| Compound | Symmetry | System | Theory | Remark | Result | experiment |
|---|---|---|---|---|---|---|
| Sc2S2Te | Immm | - | GGA-PBEsol | - | atomic volume 24 Å³/atom | - |
| Ag2GeTeO6 | R3 | - | r²SCAN | - | largest linear electro-optic coefficient 1.10 pm/V; largest product of the cubed refractive index and the Pockels coefficient 10.0 pm/V; maximum n³r/ε with ε along the applied field 1.05 pm/V | - |
| KMoNa3O5 | C2/m | - | r²SCAN | - | electron band mass 5.80 m₀ | - |
| a-In0.55Ga0.21Sn0.14W0.1O1.72 | - | - | r2SCAN+rVV10 | a learned potential made the glass; this method failed its lab check; its conductivities tend to be low | κAF(600 K) 0.852 W/(m·K) | - |
| CrH2O4V | P2_1/c | - | HSE | - | calculated E_gap 2.3 eV | - |
| Ba3P4 | Fdd2 | - | r²SCAN | - | incompressibility 37 GPa | - |
| La4Rh6O19 | I23 | - | r²SCAN | the magnetic order is undecided | largest atomic magnetic moment 0.65 Bohr magnetons; magnetic polarization J 0.26 T; magnitude of the spin polarization at the Fermi level 85 %; energy gain of the FM state over the most stable alternative spin configuration 0.0 meV per magnetic atom | - |
| Nb3SnB2 | P63/mmc | - | r²SCAN | - | per-atom electron population of the occupied Nb(4d) states 4.1; band center ε_4d − EF of occupied Nb states -2.88 eV; per-atom electron population of the occupied Sn(5s) states 1.3; band center ε_5s − EF of occupied Sn states -7.88 eV; per-atom electron population of the occupied Sn(5p) states 2.6; band center ε_5p − EF of occupied Sn states -3.44 eV | - |
| AlO4P | I-4 | - | r²SCAN | - | net magnetic moment μ 0.0 Bohr magnetons per atom | - |
| Pt3Rh2 | I4/mmm | - | r²SCAN | - | abs. cross section per particle volume (small sphere in water, 400–700 nm) 8.8 μm²/μm³; abs. cross section per particle volume (small sphere in water, 700–1350 nm) 1.6 μm²/μm³ | - |
| BF4Rb | Pnma | - | r2SCAN shifted to the HSE06 gap | - | long-wavelength index of refraction 1.36; ε_inf 1.85; RI at 589 nm 1.36; Δn(λ → ∞) 0.002; 589 nm birefringence 0.002; Abbe number Vd 140 | refractive index 1.333 (at 589 nm) |
| CaIn2Se4 | R-3m | - | the study of doping limits (r2SCAN+rVV10, against HSE06's band edges) | - | p-type Fermi-level pinning energy above the valence-band maximum 0.96 eV; n-type doping limit below the conduction band minimum -1.11 eV | - |
| Br3Mo | Pmmn | - | r2SCANh | - | calculated E_gap 3.0 eV | - |
| SrCaSi | Pnma | interstitial Si | HSE | - | E(2+/+) - E_VBM 0.25 eV; E_CBM - E(2+/+) 0.60 eV; E(+/0) - E_VBM 0.67 eV; E_CBM - E(+/0) 0.19 eV | - |
| AsSe2Th3 | C2/c | - | r2SCAN+rVV10 | - | G 36 GPa; modulus of elasticity 98 GPa | - |
| SnV | P6/mmm | - | LAK | - | density of states within about 0.2 eV of the Fermi energy 0.739 states/eV per atom | - |